We ran DFT-HSE06 on cubic Tl2MnCl6 (thallium manganese chloride) [Fm-3m, no. 225] and found that its calculated bandgap energy is 1.54 eV.

When Mg4Ag4Ga3 [C2/m] is calculated with DFT-r2SCAN, the lightness (L*) is 88, the colour parameter a* is 0.00, the CIELAB b* (+ yellow, − blue) is -4 and the C*ab is 4.

We ran r2SCAN+rVV10 on amorphous In–Ga–Zn–Zr–O (23.5 at.% In, 10.5 at.% Ga, 4.5 at.% Zn, 2 at.% Zr and 59.5 at.% O) (remark: a learned potential made the glass) and found that its density is 6.257 g/cm³, its Young's modulus of elasticity is 104.710 GPa, its average cation CN is 5.222, its bond length (mean) is 2.080 Å and its energy of formation is -1.919 eV/atom.

We ran DFT-r2SCAN on LaMg2CrN4 [Pmn21] and found that its density of states effective mass for electrons is 4.0 mₑ, its 300 K effective density of conduction-band states NC is 2e+20 per cm³, its spacing of the two lowest conduction bands in the spin channel of the CBM is 0.00 eV, its absolute energy difference between the majority- and minority-spin conduction band edges is 0.79 eV, its hole effective mass is 4.2 mₑ and its mdh* is 6.6 mₑ.

When tetragonal Sr2CoO2Br2 [I4/mmm, no. 139] is calculated with r2SCAN+U+rVV10, the rate of change of the band gap with pressure is -10.3 meV/GPa, the calculated bandgap volume deformation potential αV is 0.40 eV, the calculated volume deformation potential of the minimum direct band gap is 0.34 eV, the volume dependence of the magnetic moment, ∂ln m/∂ln V is 0.02 and the bulk modulus −V(∂P/∂V) is 39.0 GPa.

We ran DFT-r2SCAN on hexagonal Ba-Al compound BaAl2 [P6/mmm, no. 191] and found that its reflectance (λ = 450 nm) is 48 %, its reflectance (λ = 550 nm) is 37 %, its reflectance (λ = 633 nm) is 22 % and its reflectance (λ = 650 nm) is 21 %.

We ran DFT-r2SCAN on hexagonal Co-Ni compound CoNi5 [P-62m, no. 189] (-2% biaxial strain in the (0001) plane) and found that its DOS within ~0.2 eV of EF is 1.256 states/eV per atom, its spin polarization around the Fermi energy is -77.79 %, its highest spin magnetic moment among all atomic sites is 2.007 μB, its energy difference ΔE with respect to the unstrained lattice is 12.92 meV/atom and its ⟨σ∥⟩ (tension positive) is -10.11 GPa.

When orthorhombic InAl4N5 (indium aluminum nitride) [Imm2, no. 44] is calculated with DFT-HSE06, the a is 3.162 Å, the b-axis length is 15.93 Å and the unit-cell parameter c is 4.475 Å.

We ran r2SCAN+rVV10 shifted to the HSE06 gap on Zn3AsAt3 [Pm] and found that its long-wavelength refractive index is 2.57, its clamped-ion dielectric permittivity ε(∞) is 6.59, its real part of the complex refractive index at 589 nm is 2.88, its birefringence Δn at long wavelengths is 0.036, its refractive-index anisotropy at 589 nm is 0.069 and its direct-transition absorption onset at α = 1 × 10⁴ cm⁻¹ is 1.92 eV.

We ran DFT-r2SCAN on a dilute Cu solute in orthorhombic RuIr3O8 (ruthenium iridium oxide) [Immm, no. 71] (remark: it replaces Ru; with a chemical potential of -1.47 eV for the replaced atom) and found that its solution energy referenced to the solute's elemental chemical potential is 0.31 eV.

We ran DFT-r2SCAN on cubic Bi4Si3O12 [I-43d, no. 220] and found that its maximum polar LO phonon wavenumber is 994 cm⁻¹.

When orthorhombic Ga-Al compound Ga3Al [Cmmm, no. 65] is calculated with DFT-r2SCAN, the Bader volume averaged over Ga sites is 18.1 Å³ and the Bader volume averaged over Al sites is 14.4 Å³.

We ran DFT-r2SCAN on tetragonal Ti-Mn-Al compound Ti5MnAl2 [I4/mmm, no. 139] and found that its net magnetic moment μ is 0.26 μB per atom.

We ran DFT-r2SCAN on trigonal Cd5ZnS6 (cadmium zinc sulfide) [P3m1, no. 156] and found that its lowest optical phonon frequency at Γ (imaginary shown as negative) is 25.87 cm⁻¹, its lattice thermal conductivity at room temperature, averaged over x, y and z is 7.747 W m-1 K-1, its κph(300 K) perpendicular to the c axis is 7.925 W m-1 K-1 and its average lattice thermal conductivity of the isotopically pure crystal at room temperature is 8.030 W m-1 K-1.

When the (11-20) surface of rhombohedral NaAcTe2 (sodium actinium telluride) [R-3m, no. 166] (4.7 Å film) is calculated with DFT-HSE06, the surface energy is 0.45 J/m^2.

When orthorhombic ZrNiSi2 (zirconium nickel silicide) [Cmcm, no. 63] is calculated with DFT-HSE06, the calculated bandgap energy is 0.00 eV.

When zinc-blende InAs [F-43m] is calculated with r2SCAN+rVV10, the phononic thermal conductivity κph parallel to the crystallographic a axis at room temperature from the BTE at the r2SCAN level is 26.96 W m-1 K-1, the κL along b at room temperature (r2SCAN, phonon BTE) is 26.96 W m-1 K-1, the κL along c at room temperature (r2SCAN-BTE) is 26.96 W m-1 K-1, the cutoff MFP giving half of the total lattice thermal conductivity at room temperature by the BTE with the r2SCAN meta-GGA is 424.2 nm, the mean κ_lat at room temperature with no phonon–isotope scattering (r2SCAN phonon BTE) is 27.02 W m-1 K-1 and the relative weight of four-phonon processes in the scattering of heat-conducting phonons at room temperature (r2SCAN Boltzmann transport) is 23.7 %. Experiment gives it a thermal conductivity of 26 W/(m K) (zincblende, 298 K).

When rhombohedral SrNi(SeO4)2 [R-3, no. 148] is calculated with r2SCAN+U, the density of states effective mass for electrons is 0.33 mₑ, the 300 K effective density of conduction-band states NC is 4.8e+18 per cm³, the spacing of the two lowest conduction bands in the spin channel of the CBM is 0.71 eV, the absolute energy difference between the majority- and minority-spin conduction band edges is 0.07 eV, the hole effective mass is 4.3 mₑ and the mdh* is 6.4 mₑ.

When orthorhombic Mn2Rh3Ge (manganese rhodium germanide) [Cmmm, no. 65] is calculated with DFT-r2SCAN, the formation energy is -0.55 eV/atom.

When hexagonal Nb-Pt-Al compound NbPtAl [P6_3/mmc, no. 194] is calculated with DFT-r2SCAN (remark: metallic, and in good metals electrons carry most of the heat), the B/G is 3.43, the longitudinal sound velocity vL is 4.99 km s⁻¹, the vt is 2.29 km s⁻¹, the average speed of sound is 2.58 km s⁻¹, the characteristic Debye temperature Θ is 306 K and the lower limit of lattice thermal conductivity is 0.85 W m-1 K-1.

When trigonal Y3Bi2P (yttrium bismuth phosphide) [P-3m1, no. 164] is calculated with r2SCAN+rVV10, the formation energy is -1.34 eV/atom.

We ran r2SCAN+rVV10 shifted to the HSE06 gap on monoclinic Cs2H2Te [C2/c, no. 15] and found that its direct-transition absorption onset at α = 1 × 10⁴ cm⁻¹ is 3.81 eV, its calculated excess of the optical onset over the energy gap is 0.28 eV, its direct-transition absorption onset at α = 10 × 10⁴ cm⁻¹ is 4.04 eV, its linear absorption coefficient (direct transitions, 589 nm) is 0.00 per μm and its maximum theoretical PV efficiency for a 0.5-micrometer-thick absorber (direct absorption only) is 0.2 %.

We ran r2SCAN+rVV10 shifted to the HSE06 gap on rhombohedral InGeTe3 [R-3, no. 148] and found that its long-wavelength refractive index is 3.45, its clamped-ion dielectric permittivity ε(∞) is 11.9, its real part of the complex refractive index at 589 nm is 4.25, its birefringence Δn at long wavelengths is 0.385, its refractive-index anisotropy at 589 nm is 0.817 and its direct-transition absorption onset at α = 1 × 10⁴ cm⁻¹ is 1.47 eV.

We ran r2SCAN+rVV10 on orthorhombic Sr-In-Bi compound Sr5In2Bi6 [Pbam, no. 55] and found that its C44 is 21.8 GPa, its C55 is 21.8 GPa and its C66 is 21.6 GPa.

When orthorhombic NaU2Se6 (sodium uranium selenide) [Immm, no. 71] is calculated with r2SCAN+rVV10, the 6d-projected local density of states at the Fermi level per eV per uranium atom is 0.014, the 5f-projected local density of states at the Fermi level per eV per uranium atom is 0.28 and the 4p-projected local density of states at the Fermi level per eV per selenium atom is 0.081.

When La3Ni3Si [C2/m] is calculated with DFT-r2SCAN, the interband ε2 at 0.5 eV is 75, the interband ε2 at 0.75 eV is 48, the interband ε2 at 1 eV is 38, the interband ε2 at 1.25 eV is 28, the interband ε2 at 1.5 eV is 24 and the interband ε2 at 2 eV is 18.

We ran r2SCAN+rVV10 on amorphous Si–B–Al–O (18.5 at.% Si, 13.1 at.% B, 4.7 at.% Al and 63.7 at.% O) (remark: a learned potential made the glass; the cells have voids) and found that its ion-clamped dielectric constant is 2.23 and its ε_static is 4.35.

When orthorhombic TaSe3 (tantalum selenide) [Pmmn, no. 59] is calculated with r2SCAN+rVV10, the Ta 5d orbital occupancy per atom is 3.8, the Se 4p orbital occupancy per atom is 4.3 and the barycentre of the filled part of the Se 4p band referenced to the Fermi energy is -2.96 eV.

We ran DFT-HSE06 on ZrTa2AlC2 [P63/mmc] and found that its calculated bandgap energy is 0.00 eV.

When La2TiPd3As4 [P-4m2] is calculated with r2SCAN + SOC, the mL(Ti) with spins along the c direction is -0.010 μB.

When the α-Ti3AlC2 (0001)/rhombohedral MoS2 (0001) interface is calculated with r2SCAN+rVV10 (remark: this method failed a lab check: work of separation), the ideal work of separation is 3.00 J/m^2.

We ran DFT-r2SCAN on the (210) surface of orthorhombic TiCuGe (titanium copper germanide) [Pnma, no. 62] (outermost layer Ge, subsurface Ti) and found that its surface energy is 1.47 J/m^2.